Simulation summary

crystal  symmetry  functional  result
BaInAs  Pnma  r2SCAN+rVV10  cell volume (12 atoms) 379.3 Å³
PtNi2  I4/mmm  MACE-MPA-0 (machine-learned potential)  unit cell volume (Z = 2) 75.95 Å³
Zr3AlC2 MAX phase  P63/mmc  r2SCAN  unit cell volume 192.1 Å³; number of formula units Z 2
SnPb3S4  Pm-3m  PBEsol  cell volume V (Z = 1) 202.3 Å³